Calculated properties

crystal, space group, theory, energy above the convex hull [meV per atom], crystallographic density D_x [g/cc]
rubidium cerium indium iodide (RbCeIn2I6), #146, r2SCAN+U, 39, 4.05